Simulation summary

Task: estimate the optB88-vdW result for MnPtO4 (P-1).
Answer: magnetic moment per formula unit 0.00 μB

Q: What does HSE06 give for calcite-type AlBO3?
A: The total magnetic moment is 0.00 μB per formula unit.

Task: estimate the r2SCAN+rVV10 result for Y2SiS (R-3m).
Answer: net moment per formula unit 0.00 μB

Task: estimate the PBEsol result for MnRu2Al3 (P4/mmm) (remark: other calculations of this phase find no net moment).
Answer: magnetic moment 2.65 μB per formula unit

Q: What does r²SCAN give for KPbO2F (P4/mbm)?
A: The net magnetic moment is 0.00 μB per formula unit.

Q: What does r²SCAN give for L12-ordered Fe3Pt?
A: The magnetic moment per formula unit is 9.11 μB.

Task: estimate the r2SCAN+rVV10 result for Bi2ZnZrO6 (Pba2).
Answer: total spin moment per formula unit 0.00 μB

Q: What does r²SCAN give for LaPd3Sb2 (C2/m)?
A: The magnetic moment is 0.00 μB per formula unit.

Task: estimate the r2SCAN+rVV10 result for Nb4W2CoNi (R-3m) (remark: another spin order may be lower).
Answer: net magnetic moment 2.67 μB/formula unit

Task: estimate the r²SCAN result for LaOs3B2 (P6/mmm).
Answer: total magnetic moment 0.00 μB per formula unit

Task: estimate the rev-vdW-DF2 result for gamma-TiAl.
Answer: net moment 0.00 μB/formula unit

Q: What does r2SCAN+rVV10 give for MnCr2O8 (P-3) (remark: the magnetic order is undecided)?
A: The net moment is 3.00 μB/formula unit.